DFT results

Formula & Space group & System & Method & Remark & Calculated VBM–CBM gap [eV] & lab value \\
\hline
Sr$_{4}$AlGa$_{3}$O$_{10}$ & Fmm2, #42 & - & DFT (LDA) & - & 1.80 & - \\
Pt$_{5}$InSb & P4/mmm, #123 & - & hybrid DFT (HSE06) & - & 0.00 & - \\
Al$_{2}$BN$_{2}$Sb & P3m1, #156 & - & r2SCAN-L & - & 0.00 & - \\
alpha-MoO$_{3}$ & - & - & r2SCAN+D4 & - & 2.34 & band gap 2.9 eV (direct) \\
La2NiO4 & I4/mmm & +1.5% uniaxial strain along [001] & LDA+U & not the ground state & 0.47 & unstrained La2NiO4 (K2NiF4 type, I4/mmm): band gap 4.0 eV \\
Ti$_{2}$NbCu$_{6}$ & P6/mmm, #191 & - & LAK & - & 0.00 & - \\
Sc$_{3}$S$_{4}$ & I4/mmm, #139 & +0.8% biaxial strain in the (100) plane & hybrid DFT (HSE06) & - & 0.00 & - \\
Cd$_{2}$Hg$_{2}$ZnSe$_{5}$ & Cm, #8 & - & hybrid DFT (HSE06) & - & 0.84 & - \\